monoclinic Ba<sub>4</sub>PaRu<sub>3</sub>O<sub>12</sub> [Cm] was studied in DFT-r2SCAN (remark: has imaginary modes), where its wavenumber of the most imaginary phonon mode equals -413 cm^-1.
Within DFT-r2SCAN, cubic Rb<sub>3</sub>YF<sub>6</sub> [Fm-3m] (remark: has imaginary modes) is found to have a wavenumber of the most imaginary phonon mode of -100 cm^-1 and a phonon cutoff frequency of 505 cm^-1.
Within r²SCAN+U, monoclinic Sr<sub>3</sub>Ti<sub>2</sub>MoO<sub>9</sub> [C2/m] (remark: has imaginary modes) is found to have a wavenumber of the most imaginary phonon mode of -105 cm^-1 and a phonon cutoff frequency of 831 cm^-1.
Within r²SCAN+U, CuNiF4 [Cmmm] (remark: has imaginary modes) is found to have a wavenumber of the most imaginary phonon mode of -168 cm^-1, a phonon cutoff frequency of 577 cm^-1 and a highest zone-centre LO frequency of 577 cm^-1.
Within r²SCAN+rVV10, Ba2SnSbS5 [Cmc21] (remark: has imaginary modes) is found to have a wavenumber of the most imaginary phonon mode of -126 cm^-1 and a phonon cutoff frequency of 332 cm^-1.
orthorhombic Bi<sub>2</sub>ZrF<sub>11</sub> [Ibam] was studied in DFT-r2SCAN (remark: has imaginary modes), where its wavenumber of the most imaginary phonon mode equals -195 cm^-1.
monoclinic SrV<sub>4</sub>O<sub>10</sub> [Cm] was studied in r²SCAN+U (remark: has imaginary modes), where its wavenumber of the most imaginary phonon mode equals -395 cm^-1, its phonon cutoff frequency equals 1040 cm^-1 and its highest zone-centre LO frequency equals 1037 cm^-1.
Within DFT-r2SCAN, trigonal Ba<sub>3</sub>SnSb<sub>2</sub>O<sub>9</sub> [P-3m1] (remark: has imaginary modes) is found to have a wavenumber of the most imaginary phonon mode of -510 cm^-1.
orthorhombic beryllium metaphosphate [C222<sub>1</sub>] was studied in DFT-r2SCAN (remark: has imaginary modes), where its wavenumber of the most imaginary phonon mode equals -27 cm^-1, its phonon cutoff frequency equals 1419 cm^-1 and its highest zone-centre LO frequency equals 1419 cm^-1.
Within r²SCAN+U, InTiF5 [Immm] (remark: has imaginary modes) is found to have a wavenumber of the most imaginary phonon mode of -66 cm^-1, a phonon cutoff frequency of 734 cm^-1 and a highest zone-centre LO frequency of 734 cm^-1.
Within r²SCAN+U, orthorhombic Na<sub>4</sub>CoAuO<sub>5</sub> [Cmcm] (remark: has imaginary modes) is found to have a wavenumber of the most imaginary phonon mode of -54 cm^-1, a phonon cutoff frequency of 762 cm^-1 and a highest zone-centre LO frequency of 762 cm^-1.
Within DFT-r2SCAN, monoclinic Ca<sub>5</sub>CuO<sub>6</sub> [C2/m] (remark: has imaginary modes) is found to have a wavenumber of the most imaginary phonon mode of -89 cm^-1, a phonon cutoff frequency of 568 cm^-1 and a highest zone-centre LO frequency of 568 cm^-1.
Within DFT-r2SCAN, Ag2Hf(BO3)2 [C2/m] (remark: has imaginary modes) is found to have a wavenumber of the most imaginary phonon mode of -146 cm^-1, a phonon cutoff frequency of 1428 cm^-1 and a highest zone-centre LO frequency of 1422 cm^-1.
monoclinic Ba<sub>2</sub>Mg<sub>2</sub>MnF<sub>10</sub> [C2/m] was studied in r²SCAN+U (remark: has imaginary modes), where its wavenumber of the most imaginary phonon mode equals -29 cm^-1, its phonon cutoff frequency equals 568 cm^-1 and its highest zone-centre LO frequency equals 564 cm^-1.
tetragonal HfGeMoO<sub>6</sub> [P4<sub>2</sub>nm] was studied in r²SCAN+U (remark: has imaginary modes), where its wavenumber of the most imaginary phonon mode equals -576 cm^-1 and its phonon cutoff frequency equals 814 cm^-1.
rhombohedral Sr<sub>3</sub>Mn<sub>2</sub>O<sub>8</sub> [R-3m] was studied in r²SCAN+U (remark: has imaginary modes), where its wavenumber of the most imaginary phonon mode equals -59 cm^-1, its phonon cutoff frequency equals 934 cm^-1 and its highest zone-centre LO frequency equals 929 cm^-1.
tetragonal AuSb<sub>2</sub>O<sub>6</sub> [P4<sub>2</sub>/mnm] was studied in DFT-r2SCAN (remark: has imaginary modes), where its wavenumber of the most imaginary phonon mode equals -191 cm^-1.
orthorhombic BaLaMnSe<sub>4</sub> [Cmcm] was studied in r²SCAN+rVV10 (remark: has imaginary modes), where its wavenumber of the most imaginary phonon mode equals -65 cm^-1.
SrPtCl6 [R-3m] was studied in r²SCAN+rVV10 (remark: has imaginary modes), where its wavenumber of the most imaginary phonon mode equals -58 cm^-1 and its phonon cutoff frequency equals 366 cm^-1.